Computed values

According to hybrid DFT (HSE06), N on O's site next to Sc on Zr's site in monoclinic ZrO2 in P21/c (remark: N_O–Sc_Zr(0) is lower with its parts further apart) has a metastable (1+/0) donor level above the valence band of 2.26 eV, a metastable (1+/0) donor level below the conduction band of 2.94 eV, a metastable (0/1−) acceptor level above the valence band of 2.30 eV and a metastable (0/1−) acceptor level below the conduction band of 2.91 eV.
According to DFT (r2SCAN), monoclinic hafnium tetrafluoride (at T = 300 K) has an a-axis κ_ph within one 100 nm crystallite of 2.2 W m-1 K-1, an intragranular κ_lat along the b axis (grain size 100 nm) of 2.1 W m-1 K-1 and a κ_L along c in a single 100 nm grain of 2.5 W m-1 K-1.
At the r2SCAN+U level, AgMo3O10 in Pnna (remark: the magnetic order is undecided) shows a max. atomic moment of 0.49 μ_B, a magnetization of 0.04 T and an E(lowest non-FM order) − E(FM) of 1 meV per magnetic atom.
At the DFT (r2SCAN) level, Ba2Mg6ZnAl in R-3m shows a V_zz at the Al nucleus of -0.24 ×10²¹ V/m², an EFG asymmetry parameter η at the Al site of 0.00, a magnitude of e²qQ/h at the Al site of 0.842 MHz and a highest Al NQR frequency of 0.253 MHz.